Simulation summary

| compound | space group | functional | remark | result |
|---|---|---|---|---|
| Co3CdO4 | R3m | r2SCAN meta-GGA | not the ground state | cell volume (hexagonal axes) 305.4 Å³; number of atoms in the cell 24 |
| K16Si7O12 | P-43n | r2SCAN meta-GGA | - | volume of the unit cell (70 atoms) 1374 Å³ |
| Zn3Pd6Mo2Cr | Cmmm | DFT (PBEsol) | not the ground state | conventional cell volume 338.3 Å³; number of atoms in the cell 24; volume per atom 14.10 Å³ |
| FeCuSe2 | P-42m | PBE+U | - | unit cell volume 186.1 Å³; number of atoms in the cell 8 |
| Ga2CuPSe2 | I-4m2 | HSE06 hybrid DFT | - | unit cell volume 258.6 Å³; number of atoms in the cell 12; volume per atom 21.55 Å³ |
| Cs4PbGe3Sb4 | Cm | r2SCAN meta-GGA | - | volume of the unit cell (24 atoms) 921.8 Å³ |
| Ru4Ti4C3N | I4mm | HSE06 hybrid DFT | - | cell volume V (Z = 2) 267.7 Å³ |
| Ni2Co2GeSi | P4mm | DFT (PBEsol) | - | unit cell volume 67.95 Å³; number of atoms in the cell 6 |
| NbNaO3 | R3m | DFT (PBE) | - | unit cell volume (hexagonal axes, Z = 3) 191.6 Å³ |
| CuNi3 | I4/mmm | r2SCAN meta-GGA | - | cell volume V 85.68 Å³; number of atoms in the cell 8 |
| TiPt2O6 | Pnnm | r2SCAN+U | - | cell volume V 192.1 Å³; number of atoms in the cell 18 |
| CuLi2NaO2 | I4mm | SevenNet-l3i5 (machine-learned potential) | - | unit cell volume (12 atoms) 145.5 Å³ |
| cubic TiO2 | Fm-3m | DFT (PBEsol) | - | unit cell volume (Z = 4) 109.6 Å³ |
| InBN2 | P-3m1 | r2SCAN meta-GGA | doubtful: it relaxed to a cell whose proportions differ from the given one's by over 8% | unit cell volume (Z = 2) 110.6 Å³ |
| Si2CO6 | R-3 | r2SCAN+rVV10 | - | cell volume (hexagonal axes) 2360 Å³; number of atoms in the cell 162 |
| HfZrS4 | P-4m2 | DFT (PBEsol) | - | volume of the unit cell 119.2 Å³; number of formula units Z 1; volume per atom 19.86 Å³ |
| InSb3Te6 | P21/m | r2SCAN+rVV10 | - | unit cell volume 682.6 Å³; number of formula units Z 2 |
| AlInSr3Si2 | Imm2 | PET-OMAD-S (machine-learned potential) | - | unit-cell volume (14 atoms) 391.8 Å³; volume per atom 27.99 Å³ |
| CoMn2Li3O6 | P1 | PBE+U | - | volume of the conventional unit cell 110.4 Å³; number of formula units Z 1; volume per atom 9.200 Å³ |
| Al6PAs3Sb2 | P3m1 | r2SCAN+D4 | - | unit cell volume 291.5 Å³; number of atoms in the cell 12; volume per atom 24.29 Å³ |
| ScMgAgBr6 | P312 | optB86b-vdW | - | cell volume V (9 atoms) 249.3 Å³ |
| Rh3MgH4 | P4/mmm | r2SCAN meta-GGA | - | volume of the unit cell 70.32 Å³; number of atoms in the cell 8 |
| Si2GeSn | P3m1 | MACE-MPA-0 (machine-learned potential) | - | unit cell volume (8 atoms) 197.4 Å³; volume per atom 24.67 Å³ |
| Sn2S3Se | P3m1 | PET-MAD-S 1.6+D3(BJ) (machine-learned potential) | - | unit cell volume 142.7 Å³; number of atoms in the cell 6 |